Computed values

Calculations on Sn2Ge3C (P3m1) with MACE-MPA-0 (machine-learned potential) yield a volume of the conventional unit cell (6 atoms) of 136.1 Å³ and a volume per atom of 22.68 Å³.
With DFT-HSE06, we obtain for Be3HgMg2Te6 (#8) a volume of the conventional unit cell of 671.3 Å³, a number of formula units Z of 2 and a volume per atom of 27.97 Å³.
With WC, we obtain for AgGaSSe (#24) a volume of the conventional unit cell of 370.2 Å³ and a number of atoms in the cell of 16.
With DFT-PBE, we obtain for δ-TaN (#225) a volume of the conventional unit cell (8 atoms) of 86.19 Å³.
With DFT-PBE, we obtain for KNaNb2O6 (#146) a volume of the conventional unit cell (hexagonal axes) of 434.4 Å³, a number of atoms in the cell of 30 and a volume per atom of 14.48 Å³.
With PET-OMAD-S+D3(BJ) (machine-learned potential), we obtain for HgCd2S2Se (#160) a volume of the conventional unit cell (hexagonal axes) of 454.5 Å³ and a number of atoms in the cell of 18.
Calculations on ZrSn3S4Se4 (#156) with r2SCAN+D3(BJ) yield a volume of the conventional unit cell of 297.2 Å³ and a number of formula units Z of 1.
Calculations on CaTa2Rh3 (#123) with DFT-r2SCAN yield a volume of the conventional unit cell (Z = 1) of 106.3 Å³.
With DFT-PBEsol, we obtain for Ag3VSSe3 (#160) a volume of the conventional unit cell (hexagonal axes, 24 atoms) of 643.8 Å³.
Calculations on Cr2SiO4 (#121) with r2SCAN+U yield a volume of the conventional unit cell (14 atoms) of 165.8 Å³.
Calculations on NiSe (#186) with DFT-PBEsol yield a volume of the conventional unit cell (4 atoms) of 71.55 Å³.
Calculations on Li2Mg3ZrO6 (#70) with DFT-HSE06 yield a volume of the conventional unit cell of 928.3 Å³, a number of atoms in the cell of 96 and a volume per atom of 9.670 Å³.
With PBE+D3(BJ), we obtain for B2NP (#187) a volume of the conventional unit cell of 48.58 Å³ and a number of atoms in the cell of 4.
Calculations on ordered Ti2Si0.5Sn0.5 (#12) with DFT-HSE06 yield a volume of the conventional unit cell (12 atoms) of 199.2 Å³.
Calculations on NaScIn2Cl6 (#146) with optB88-vdW (remark: doubtful) yield a volume of the conventional unit cell (hexagonal axes, Z = 3) of 793.3 Å³.
With MACE-MPA-0 (machine-learned potential), we obtain for HfZr2Se6 (#164) (remark: doubtful: it relaxed to a cell whose proportions differ from the given one's by over 8%) a volume of the conventional unit cell of 212.5 Å³ and a number of atoms in the cell of 9.
With DFT-r2SCAN, we obtain for ScPb2TaO6 (#123) a volume of the conventional unit cell of 134.9 Å³ and a number of formula units Z of 1.
With DFT-PBE, we obtain for HfZrSiGeO8 (I-4m2) a volume of the conventional unit cell of 277.9 Å³ and a number of formula units Z of 2.
With DFT-r2SCAN, we obtain for SrAg2Al2 (I4/mmm) a volume of the conventional unit cell of 223.0 Å³ and a number of atoms in the cell of 10.
Calculations on La3YBiSb3 (#38) with DFT-r2SCAN yield a volume of the conventional unit cell of 549.4 Å³, a number of atoms in the cell of 16 and a volume per atom of 34.34 Å³.
With DFT-r2SCAN, we obtain for Ti4InGa (#12) a volume of the conventional unit cell of 206.9 Å³ and a number of formula units Z of 2.
With DFT-r2SCAN, we obtain for Hf5Te4 (I4/m) a volume of the conventional unit cell (18 atoms) of 436.0 Å³ and a volume per atom of 24.22 Å³.
Calculations on K3MnCl5 (#140) with DFT-HSE06 yield a volume of the conventional unit cell of 1065 Å³ and a number of formula units Z of 4.
With rigid-ion Morse (force field), we obtain for Zn3SiO5 (#129) a volume of the conventional unit cell of 186.7 Å³, a number of atoms in the cell of 18 and a volume per atom of 10.37 Å³.